SnAlAgSe4 (I-4), (211)-oriented surface / r2SCAN+rVV10 / surface energy γ 0.59 J/m²
C12H18N4NiO3 (P-1) / r2SCAN+rVV10 / 2p orbital population per N atom (occupied states) 3.5 / normalized first moment of the occupied N 2p projected density of states about the VBM -5.04 eV / 1s orbital population per H atom (occupied states) 0.6 / normalized first moment of the occupied H 1s projected density of states about the VBM -5.91 eV / 3d orbital population per Ni atom (occupied states) 8.5 / normalized first moment of the occupied Ni 3d projected density of states about the VBM -1.20 eV
CdSiCl6 (R-3) / DFT-r2SCAN / average volume per atom 22.3 Å³ per atom
Mg11Ir4In9 (Cmmm) / DFT-r2SCAN / enthalpy of formation -0.24 eV per atom
Ni2PdSc3 (P4/mmm) / DFT-r2SCAN / lattice parameter along the a axis 3.184 Å / lattice parameter c 9.670 Å / mass density 6.074 g/cm³ / nearest-neighbor distance averaged over all atoms 2.747 Å
RaGeF6 (R-3) / r2SCAN + SOC / spin splitting ΔEVB 0.00 meV / valence-band linear Rashba/Dresselhaus spin-splitting coefficient 0.00 eV Å / spin-orbit-induced spin splitting in the conduction band 0.00 meV / spin-splitting coefficient αCB 0.00 eV Å
Cr3C2 (101) (Pnma) on top of SrAs (10-10) (P-62m) / r2SCAN+rVV10 (remark: this method failed a lab check: work of separation) / separation work 2.04 J/m²
ScBi3S6 (R-3) / r2SCAN+rVV10 and r2SCAN / frequency of the strongest IR mode 208 cm-1 / intensity of the strongest IR band 2026 km/mol / summed IR intensity ΣI_IR 8474 km/mol / ωLO,max 347 cm-1
Egyptian blue (CaCuSi4O10) (P4/ncc) / DFT-r2SCAN / vibrational Helmholtz free energy at 50 K 93 meV atom⁻¹ / vibrational Helmholtz free energy at 100 K 91 meV atom⁻¹ / vibrational Helmholtz free energy at 200 K 84 meV atom⁻¹ / vibrational Helmholtz free energy at 298 K 70 meV atom⁻¹ / vibrational Helmholtz free energy at 600 K -2 meV atom⁻¹ / vibrational Helmholtz free energy at 1000 K -150 meV atom⁻¹
AgLaAs2 (Fmm2) / DFT-r2SCAN / real permittivity ε′ at 633 nm 14 / optical dielectric constant (imaginary part, 633 nm) 12
clinopyroxene ZnCaGe2O6, Eu at the Ca position (EuCa) / r2SCAN with HSE06 band edges / E_ZPL (hole capture, initial charge 0) 3.00 eV / reorganization energy for hole capture by the q = 0 defect 0.65 eV / avg. phonon energy (h⁺ capture at q = 0) 53 meV / lower-bound Huang-Rhys factor for capture of a hole by the defect with charge 0 12.2 / classical nonradiative hole-trapping barrier (defect charge 0 before capture) 2.13 eV / peak emission energy Eem for hole capture at charge 0 (if radiative) 2.35 eV
Dy2CuS2O14Te2 (P-1) / DFT-r2SCAN / u_rms(Dy) along a at 298 K 0.078 Å / root mean square displacement (RMSD) of Dy along the crystallographic b axis at 298 K 0.075 Å / rms thermal displacement of Dy atoms parallel to c at 298 K 0.080 Å / u_rms(Cu) along a at 298 K 0.073 Å / root mean square displacement (RMSD) of Cu along the crystallographic b axis at 298 K 0.097 Å / rms thermal displacement of Cu atoms parallel to c at 298 K 0.090 Å